Simulation summary

r2SCAN run on BaSrBiSbO6 in R3, rhombohedral finished: conduction-band density-of-states effective mass = 0.87 mₑ, effective conduction band density of states (300 K) = 2e+19 cm⁻³, CB1–CB2 separation = 1.91 eV, effective mass of a hole (m*h) = 1.0 mₑ, valence band DOS mass = 3.5 mₑ, effective valence band density of states (300 K) = 1.7e+20 cm⁻³
r²SCAN+rVV10 run on C20H14MnO10 in P-1, triclinic finished: conduction-band density-of-states effective mass = 5.7 mₑ, effective conduction band density of states (300 K) = 3.4e+20 cm⁻³, energy offset of the next same-spin conduction band = 0.30 eV, energy of the opposite-spin conduction band minimum above the CBM = 0.03 eV, effective mass of a hole (m*h) = 14 mₑ, valence band DOS mass = 8.1 mₑ